Computed values

[r2SCAN+rVV10, for the best-conducting or the mean polarisation] Ga4Sc3 [Immm, no. 71] (remark: above a zero of ε1 at 2.63 eV that is too damped to count): lowest plasmon energy (best-conducting or mean polarization) = 14.81 eV